First-principles data

- AlB2-type TiB2 (space group P6/mmm): PBEsol+DMFT electronic heat capacity coefficient γ 1.143 mJ/(mol K²); vs lab value: Sommerfeld coefficient 1.08 mJ/(mol K²)
- Sc2HfZrTi4Sb4 (space group Amm2): PBEsol+DMFT electronic heat capacity coefficient γ 24.86 mJ/(mol K²)